Computed values

Ag2MnGaSe4 [I-4] by r²SCAN+rVV10 (remark: metallic, and in good metals electrons carry most of the heat) => Pugh's ductility index (B/G) 6.01, vl 3.59 km s⁻¹, S-wave velocity VS 1.33 km s⁻¹, average elastic wave velocity vm 1.50 km s⁻¹, T_Debye 154 K, glass limit of κ_lat 0.41 W/(m·K)